Simulation summary

Crystal; Symmetry; Method; Remark; Result
CoAs₂O₆; P3̄1m, No. 162; r2SCAN+U; -; magnetic moment 0.00 μB per formula unit
BiMgCdAlTe₂; P3m1, No. 156; r2SCAN+rVV10; -; total spin moment 0.00 μB per formula unit
mawbyite (PbFe₂(AsO₄)₂(OH)₂); -; r2SCAN+U; -; total magnetic moment 0.00 μB per formula unit
KTiS₂; R3̄m, No. 166; PBEsol; other calculations of this phase find no net moment; net moment per formula unit 0.92 μB